Simulation summary

formula, symmetry, method, result, experimental value
Ti3Fe2Zn, P4/mmm, r2SCAN, shear modulus 67.9 GPa; Young's modulus E 171 GPa; Poisson's ratio ν 0.26; ρ 6.32 g/cm^3; B 119 GPa; elastic anisotropy (universal index) 0.03, -
Mn3Co3Ga2, No. 47, r2SCAN, shear modulus 58 GPa; Young's modulus E 146 GPa, -
RbKU2O6, No. 225, r2SCAN, shear modulus 74 GPa; Young's modulus E 189 GPa, -
Nb5W4Rh, No. 123, r2SCAN, shear modulus 72.5 GPa; Young's modulus E 198 GPa; Poisson's ratio ν 0.36; ρ 13 g/cm^3; B 240 GPa; elastic anisotropy (universal index) 0.44, -
velikite (Cu2HgSnS4), -, r2SCAN, shear modulus 24.6 GPa; Young's modulus E 66.1 GPa; Poisson's ratio ν 0.35; ρ 5.59 g/cm^3; B 71.1 GPa; elastic anisotropy (universal index) 0.91, "density 5.66 g/cm³ (tetragonal, calculated from X-ray cell)"
SrCu2O2, No. 141, r2SCAN, shear modulus 29.4 GPa; Young's modulus E 78.8 GPa; Poisson's ratio ν 0.34; ρ 5.61 g/cm^3; B 75.6 GPa; elastic anisotropy (universal index) 0.72, "density 5.54 g/cm³ (single crystal, X-ray density, X-ray diffraction)"
Ge2SbTe4, No. 12, r²SCAN+rVV10, shear modulus 17 GPa; Young's modulus E 45 GPa, -
YHfCo2, P4/mmm, r2SCAN, shear modulus 66.8 GPa; Young's modulus E 167 GPa; Poisson's ratio ν 0.25; ρ 9.17 g/cm^3; B 111 GPa; elastic anisotropy (universal index) 0.07, -